## Li3Sc3RhO8 (R-3m, no. 166)
r2SCAN meta-GGA results
cell volume V (hexagonal axes, 45 atoms): 477.4 Å³

## nickeline (NiAs) (P63/mmc, no. 194)
DFT (PBEsol) results
unit cell volume: 55.54 Å³
number of atoms in the cell: 4
volume per atom: 13.89 Å³

## Ta5Fe4P4 (I4/m, no. 87)
r2SCAN meta-GGA results
cell volume: 348.7 Å³
number of atoms in the cell: 26

## BaIr2BP (I4mm, no. 107)
HISS results
cell volume: 184.2 Å³
number of atoms in the cell: 10

## Li2HfZrPt2Ga2 (P-4m2)
r2SCAN meta-GGA results
cell volume V: 124.5 Å³
number of formula units Z: 1

## BaB6 (Pm-3m, no. 221)
DFT-LDA results
unit cell volume: 75.00 Å³
number of formula units Z: 1

## CrTi2O6 (P42/mnm, no. 136)
r²SCAN+U+rVV10 results
cell volume V (Z = 2): 181.1 Å³

## RhIn2 (Pnma)
DFT (PBEsol) results
remark: doubtful: it relaxed to a cell whose proportions differ from the given one's by over 8%
volume of the unit cell (Z = 4): 229.2 Å³